At the r²SCAN with HSE06 band edges level, the point defect Pm_Cu in tetragonal BaCuSeF (P4/nmm) (growth conditions most conducive to defect formation) shows a defect formation energy ΔHD,q (q = +2, EF = EV) of 2.34 eV, a defect formation energy ΔHD,q (q = +1, EF = EV) of 3.87 eV, a defect formation energy ΔHD,q (q = 0, EF = EV) of 5.50 eV, a defect formation energy ΔHD,q (q = -1, EF = EV) of 7.61 eV, a defect formation energy ΔHD,q (q = -2, EF = EV) of 9.87 eV and a defect formation energy ΔHD,q (q = -3, EF = EV) of 12.50 eV. According to r²SCAN + SOC, wollastonite (CaSiO3) (P-1) has an energy separation of the spin-split valence bands of 0.00 meV, a valence-band linear Rashba/Dresselhaus spin-splitting coefficient of 0.00 eV Å, a spin splitting ΔCB of 0.00 meV and a spin-splitting strength α in the conduction band of 0.00 eV Å. At the r²SCAN with HSE06 band edges level, the point defect H_i in NASICON-type RbSn2(PO4)3 (growth conditions most conducive to defect formation) shows a defect formation energy ΔHD,q (q = +1, EF = EV) of -2.15 eV, a defect formation energy ΔHD,q (q = 0, EF = EV) of 2.64 eV and a defect formation energy ΔHD,q (q = -1, EF = EV) of 6.94 eV. In experiments on Ta0.5Hf0.5C (alloy, rock salt, Fm-3m), the density is 13.6 g/cm³ (X-ray diffraction). At the DFT (PBEsol) level, TaHfC2 (R3m) shows a ρ of 13.47 g/cm^3, an average nearest-neighbour interatomic distance of 2.234 Å, an a of 3.151 Å, a lattice constant c of 16.50 Å and a mean distance between the hafnium site and the 6 closest atoms of 2.334 Å.